At the MACE-MPA-0 (machine-learned potential) level, HfZr2Ru3Fe3Si3 [Imm2] shows a cell volume V (Z = 2) of 338.4 Å³ and a volume per atom of 14.10 Å³. At the HSE level, CuBiOS [No. 129] shows a cell volume V of 128.2 Å³ and a number of formula units Z of 2. According to LAK, BiAlO2S [P4mm] has a cell volume V (5 atoms) of 78.94 Å³. At the r²SCAN+rVV10 level, K6O2IBr [No. 123] shows a cell volume V of 281.0 Å³, a number of formula units Z of 1 and a volume per atom of 28.10 Å³.